Calculated properties

crystal  symmetry  method  remark  result
Tl₃Se₂F  C2/c  r2SCAN+rVV10  -  formation energy relative to the convex hull 38 meV per atom; cohesion energy 3.06 eV atom⁻¹; density 8.56 g/cc; heat of formation with spin-orbit effects included -0.781 eV atom⁻¹
SrTeS3  Pnma  r2SCAN+rVV10  -  formation energy relative to the convex hull 41 meV per atom; cohesion energy 3.73 eV atom⁻¹; density 3.92 g/cc; heat of formation with spin-orbit effects included -0.987 eV atom⁻¹
C₁₈H₂₀O₄  P1̄  r2SCAN+rVV10  -  formation energy relative to the convex hull 207 meV per atom; cohesion energy 4.88 eV atom⁻¹; density 1.43 g/cc
Li3BiO(OH)4·2H2O  P-1  r2SCAN+rVV10  -  formation energy relative to the convex hull 22 meV per atom; cohesion energy 3.81 eV atom⁻¹; density 3.81 g/cc; heat of formation with spin-orbit effects included -1.361 eV atom⁻¹
CuCa₂O₂Br₂  I4/mmm  r2SCAN+rVV10  -  formation energy relative to the convex hull 0.0 meV per atom; cohesion energy 4.66 eV atom⁻¹; density 4.38 g/cc
PdBaNaF₆  C2  r2SCAN meta-GGA  -  formation energy relative to the convex hull 44 meV per atom; cohesion energy 4.11 eV atom⁻¹; density 4.14 g/cc
C3H5F6FeN4O3P  P-1  r2SCAN+rVV10  -  formation energy relative to the convex hull 424 meV per atom; cohesion energy 4.31 eV atom⁻¹; density 2.17 g/cc
Y2Bi4S9  P-3c1  r2SCAN+rVV10  -  formation energy relative to the convex hull 52 meV per atom; cohesion energy 4.16 eV atom⁻¹; density 5.45 g/cc; heat of formation with spin-orbit effects included -0.965 eV atom⁻¹
In₅Cl₉  R3̄c  r2SCAN+rVV10  -  formation energy relative to the convex hull 19 meV per atom; cohesion energy 3.05 eV atom⁻¹; density 3.96 g/cc
AuYCaTe₃  Cmcm  r2SCAN+rVV10  -  formation energy relative to the convex hull 51 meV per atom; cohesion energy 4.29 eV atom⁻¹; density 6.81 g/cc; heat of formation with spin-orbit effects included -1.297 eV atom⁻¹
Cs2LiPdF6  C2/m  r2SCAN meta-GGA  -  formation energy relative to the convex hull 47 meV per atom; cohesion energy 3.72 eV atom⁻¹; density 4.67 g/cc
Ru₂Sm₅O₁₂  C2/m  r2SCAN meta-GGA  4f levels left out  formation energy relative to the convex hull 0.0 meV per atom; density 7.18 g/cc; total magnetic moment without the 4f contribution 0.00 μB per formula unit
Cs3Na(O2)4  I-42m  r2SCAN meta-GGA  -  formation energy relative to the convex hull 44 meV per atom; cohesion energy 3.04 eV atom⁻¹; density 3.55 g/cc
tetragonal Ruddlesden-Popper Sr3Hf2O7  I4/mmm  r2SCAN meta-GGA  -  formation energy relative to the convex hull 27 meV per atom; cohesion energy 6.68 eV atom⁻¹; density 6.89 g/cc; heat of formation with spin-orbit effects included -3.511 eV atom⁻¹
RhGdLiSb  F4̄3m  r2SCAN meta-GGA  -  formation energy relative to the convex hull 46 meV per atom; cohesion energy 4.28 eV atom⁻¹; density 8.76 g/cc; heat of formation with spin-orbit effects included -0.886 eV atom⁻¹
CuAg₃F₆  P2₁/c  r2SCAN meta-GGA  -  formation energy relative to the convex hull 0.0 meV per atom; cohesion energy 3.22 eV atom⁻¹; density 6.21 g/cc